First-principles data

PBEsol gives Al2Cs2P2S (C2/m) a lowest optical phonon at the zone centre (negative if imaginary) of 51.92 cm⁻¹, a mean electronic relative permittivity of 5.938, a mean lattice thermal conductivity at 300 K of 1.973 W/(m K), a mean lattice thermal conductivity at 300 K with a single isotope of each element of 1.976 W/(m K) and a long-wavelength refractive index (mean over directions) of 2.437.

HSE06 gives In2AgPSe2 (I-4m2) ((001) in-plane biaxial strain of +0.5%) a lowest optical phonon at the zone centre (negative if imaginary) of 36.09 cm⁻¹.

PBEsol gives PtCuAl (Ama2) a lowest optical phonon at the zone centre (negative if imaginary) of 90.03 cm⁻¹, an electron-phonon coupling constant λ of 0.374 and an electrons' mean free path at 300 K of 9.862 nm.

SevenNet-0 (machine-learned potential) gives Cu2Rh3Ca2B4 (Fmmm) a lowest optical phonon at the zone centre (negative if imaginary) of 71.97 cm⁻¹.

PET-OMat-S (machine-learned potential) predicts that CrMn2Pt (P4/mmm) has a lowest optical phonon at the zone centre (negative if imaginary) of 110.8 cm⁻¹.

MACE-MPA-0 (machine-learned potential) predicts that Al2Zn2Ba (P4/mmm) has a lowest optical phonon at the zone centre (negative if imaginary) of 88.08 cm⁻¹.

PET-OMat-S (machine-learned potential) predicts that Ga2SrAs2 (P63/mmc) has a lowest optical phonon at the zone centre (negative if imaginary) of 44.04 cm⁻¹.

HSE06 gives LaCoNiP2 (I-4m2) a lowest optical phonon at the zone centre (negative if imaginary) of 128.0 cm⁻¹.